First-principles data

formula & space group & system & theory & remark & result & expt. \\
\hline
Ca$_{2}$NH & R$\bar{3}$m & (11$\bar{2}$0) face, 10.6 Å thick film & GW (G₀W₀@r²SCAN) & - & computed min. direct gap 2.419 eV & - \\
yttrium iridium boride Y$_{2}$IrB$_{10}$ & Pbam & - & r²SCAN & - & density of electronic states at ε$_{F}$ 0.15 per eV per atom & - \\
Ta & P-421m & - & r²SCAN & - & average linear thermal expansion coefficient at room temperature 5.3 10⁻⁶/K; mean α$_{L}$ (300–1000 K) 5.5 10⁻⁶/K; fully quasi-harmonic thermal expansion coefficient at room temperature 5.5 10⁻⁶/K; mode-averaged Grüneisen parameter ⟨γ⟩ at room temperature 1.47; thermal pressure coefficient at room temperature 3.3 MPa/K; zero-point volume expansion 0.15 % of volume & Ta (Im-3m): Grüneisen parameter 1.66 (298 K, heat capacity taken from Debye model, expansion and bulk modulus); Ta (β, P-421m): linear thermal expansion coefficient 6 10⁻⁶/K (film) \\
calcium indium silicide Ca$_{2}$In$_{3}$Si$_{2}$ & C2/m & - & r²SCAN & - & average Bader volume of Ca 14.5 Å³; average Bader volume of In 27.6 Å³; average Bader volume of Si 27.1 Å³ & - \\
ZnIn$_{2}$SeS$_{3}$ & P1 & valence-band holes & HSE06 with spin–orbit coupling & - & thermopower at 600 K for a doping level of 1e+18 cm⁻³ 616 μV K⁻¹; thermopower at 600 K for a doping level of 1e+19 cm⁻³ 420 μV K⁻¹; thermopower at 600 K for a doping level of 1e+20 cm⁻³ 240 μV K⁻¹; thermopower at 600 K for a doping level of 1e+21 cm⁻³ 117 μV K⁻¹ & - \\
samarium ruthenium germanide Sm$_{3}$Ru$_{2}$Ge$_{2}$ & Pbcm & - & r²SCAN & - & bulk modulus 101 GPa & - \\
amorphous Sb23Se77 & - & - & a learned potential & the network and its density may be an artifact of the potential & ρ 4.877 g/cc; number density of atoms 33.073 atoms/nm³ & - \\
strontium nickel arsenide SrNi$_{5}$As$_{3}$ & Cmcm & - & r²SCAN & - & C$_{abs}$/V of a small sphere in water (400–700 nm) 25 μm²/μm³; C$_{abs}$/V of a small sphere in water (700–1350 nm) 5.7 μm²/μm³ & - \\
intermetallic Co$_{4}$Ni & Immm & (100) biaxial strain, ε = +2% & GGA-PBEsol & - & first-shell Ni bond distance (max.) 2.490 Å; ε$_{zz}$ (z normal to the (100) plane) -1.227 % & - \\
barium lanthanum manganese oxide Ba$_{2}$La$_{2}$Mn$_{4}$O$_{11}$ & Cmmm & at T = 300 K & r²SCAN+U & - & κ$_{L}$ along a 3.8 W/mK; lattice contribution to the b-axis thermal conductivity 3.6 W/mK; lattice thermal conductivity along the c axis 5.1 W/mK & - \\
indium aluminum phosphide InAl$_{3}$P$_{4}$ & P$\bar{4}$3m & $\mathrm{Va_{In}}$ defect & HSE06 & - & ZPL position for hole capture by a center of charge -2 1.32 eV; relaxation energy for hole capture in charge state -2 0.28 eV; mean phonon energy ħω for hole capture at q = -2 32 meV; S (Huang–Rhys, lower bound) for h⁺ capture at q = -2 8.7; classical hole capture barrier (q = -2) 0.99 eV; photoluminescence peak energy for radiative recombination of a valence-band hole with the defect in charge state -2 1.05 eV & - \\
CsNS2O4F2 & P21/c & (001) surface, ending in F over O, from the bulk band edges & r²SCAN & - & surface ionization potential (IP) 8.0 eV & - \\
intermetallic V$_{3}$MoFe$_{2}$ & P4/mmm & - & r²SCAN & - & optical dielectric constant (real part, 633 nm) 5.2; imaginary relative permittivity (2nk) at 633 nm 29 & - \\
titanium tin oxide TiSnO$_{4}$ & I$\bar{4}$m2 & - & LDA & - & computed min. direct gap 2.790 eV & - \\
intermetallic Ag$_{2}$AuIn & P4/mmm & - & PET-OMat-S (machine-learned potential) & - & formation energy -0.1 eV/atom & - \\
cesium beryllium molybdenum fluoride CsBe$_{2}$MoF$_{8}$ & R$\bar{3}$ & - & r²SCAN+U & - & valence-band separation E$_{v1}$ − E$_{v2}$ within the VBM spin channel 0.14 eV; absolute VBM↑–VBM↓ separation 2.01 eV & - \\